Computed values

AgHoTe2 (P-42_1m) | r²SCAN and r²SCAN+rVV10 (remark: signs depend on the cell's orientation) | ionic part of the EO coefficient r41: 1.03 pm/V | ionic part of the EO coefficient r63: 0.15 pm/V